crystal, symmetry, functional, remark, result
Lu₄La₂Sr₂O₁₁, "P1, triclinic", r²SCAN+rVV10, -, volume of the conventional unit cell 293.9 Å³; number of formula units Z 1; volume per atom 15.47 Å³
PtTiGe, "P6₃/mmc, hexagonal", SCAN+rVV10, -, volume of the conventional unit cell (Z = 2) 89.57 Å³
LaIrGe2Si, I4mm, SevenNet-0 (machine-learned potential), -, volume of the conventional unit cell (10 atoms) 196.7 Å³; volume per atom 19.67 Å³
Li2NiIO6, R3, r²SCAN+U, -, volume of the conventional unit cell (hexagonal axes) 309.6 Å³; number of atoms in the cell 30
AlV₅, "Cmmm, orthorhombic", r²SCAN, -, volume of the conventional unit cell 162.9 Å³; number of atoms in the cell 12
TiPbCaSrO₆, "I4̄, tetragonal", MACE-MPA-0 (machine-learned potential), -, volume of the conventional unit cell (Z = 2) 266.7 Å³
SnNi₈Y₂Ge, "Immm, orthorhombic", HSEsol, -, volume of the conventional unit cell 335.1 Å³; number of formula units Z 2
TlGaSSe, P-6m2, r²SCAN+rVV10, -, volume of the conventional unit cell (8 atoms) 207.1 Å³; volume per atom 25.89 Å³
PuSi, "Fm3̄m, cubic", HISS, not the ground state, volume of the conventional unit cell (Z = 4) 208.6 Å³; volume per atom 26.07 Å³
NaNbSe2, P63/mmc, HSEsol, -, volume of the conventional unit cell 157.3 Å³; number of formula units Z 2
NbAlO₄, "F4̄3m, cubic", PET-OMat-S (machine-learned potential), -, volume of the conventional unit cell (Z = 4) 585.1 Å³
GaAsS₂Se₂, "P2/m, monoclinic", PBE+D3(BJ), -, volume of the conventional unit cell (6 atoms) 119.7 Å³; volume per atom 19.95 Å³
ZnRh₂Ca₂, "Immm, orthorhombic", HSE06, -, volume of the conventional unit cell 202.3 Å³; number of atoms in the cell 10; volume per atom 20.23 Å³
Sb₃AsO₂S₄, "Cm, monoclinic", rVV10, -, volume of the conventional unit cell 442.1 Å³; number of atoms in the cell 20; volume per atom 22.11 Å³
Ti₃VC₂Si₂, "Pmm2, orthorhombic", GGA-PBEsol, -, volume of the conventional unit cell 103.2 Å³; number of formula units Z 1
ZrSrO₃, "P4mm, tetragonal", rigid-ion Morse (force field), doubtful, volume of the conventional unit cell (Z = 1) 71.92 Å³